Within r2SCAN, LiCeNp2Se4 [P2/m] is found to have an atomization energy per atom of 4.91 eV atom⁻¹, a density of states at the Fermi level of 0.46 per eV per atom, a bare Sommerfeld coefficient of 8.64 mJ/(mol K²), a crystal density of 7.50 g/cm3 and a formation energy per atom including spin-orbit coupling of -1.805 eV atom⁻¹.
CoIn8 [P-62m] was studied in r2SCAN, where its atomization energy per atom equals 2.62 eV atom⁻¹, its density of states at the Fermi level equals 0.39 per eV per atom, its bare Sommerfeld coefficient equals 8.19 mJ/(mol K²) and its crystal density equals 7.69 g/cm3.
YbMg2Sb2 [P-3m1] was studied in r2SCAN+rVV10, where its atomization energy per atom equals 3.14 eV atom⁻¹, its density of states at the Fermi level equals 0.17 per eV per atom, its bare Sommerfeld coefficient equals 2.00 mJ/(mol K²), its crystal density equals 5.62 g/cm3 and its formation energy per atom including spin-orbit coupling equals -0.831 eV atom⁻¹.
RbPdNp2Se4 [Cmcm] was studied in r2SCAN+rVV10, where its atomization energy per atom equals 4.76 eV atom⁻¹, its density of states at the Fermi level equals 0.38 per eV per atom, its bare Sommerfeld coefficient equals 7.20 mJ/(mol K²), its crystal density equals 7.50 g/cm3 and its formation energy per atom including spin-orbit coupling equals -1.481 eV atom⁻¹.